Calculated properties

We ran r²SCAN+rVV10 on Cd$_{3}$Te$_{2}$S (P3m1) and found that its E_above_hull is 45 meV per atom, its atomisation energy per atom is 2.57 eV atom⁻¹, its mass per unit volume is 5.54 g/cc and its ΔE$_{f}$ with SOC is -0.556 eV atom⁻¹.
We ran PET-OMat-S (machine-learned potential) on Ti5Pt4NiGe5 (R3m) and found that its V/N is 17.4 A^3/atom.
When BaCaAu2Ag2 (P-3m1) (at 2 GPa) is calculated with SevenNet-l3i5 (machine-learned potential), the lowest q = 0 optical phonon frequency ν$_{opt}$ (minus sign if imaginary) is 44.98 cm-1.
When a (010)-oriented YAu surface (Cmcm) (Y-terminated, with Au beneath) is calculated with r2SCAN, the WF is 3.35 eV.
When iridium tribromide (P-31m) is calculated with r²SCAN+rVV10, the in-plane (ab) hole effective mass is 1.4 m₀ and the hole effective mass along the c axis is 2.7 m₀.
We ran r2SCAN on Sr$_{3}$Rh$_{2}$Sn$_{7}$ (Cmmm) and found that its total DOS at the Fermi energy calculated with SOC is 0.52 per eV per atom.
When Rb2Ag2ZrSe2S2 (C2) is calculated with r²SCAN+rVV10, the effective mass of holes in a direction inclined at 8° to [10−1] is 0.52 m₀, the effective mass of holes in a direction inclined at 8° to [101] is 0.76 m₀ and the effective mass of holes in the b direction is 10 m₀.
When Cs6O2ClBr (Cmmm) is calculated with MACE-MPA-0 (machine-learned potential), the G$_{VRH}$ is 8.02 GPa, the VRH Young's modulus is 20.78 GPa, the Poisson's ratio (Hill) is 0.296, the speed of sound (longitudinal, polycrystalline) is 2.601 km/s, the S-wave velocity of the polycrystalline material is 1.400 km/s and the Debye temperature (elastic) is 138.0 K.